Computed values

Mo2NbTaP4 (Amm2) by r2SCAN meta-GGA => volume of the conventional unit cell 242.3 Å³, number of formula units Z 2
AlIn3Au2Ca2 (Cm) by r2SCAN meta-GGA => volume of the conventional unit cell 362.4 Å³, number of formula units Z 2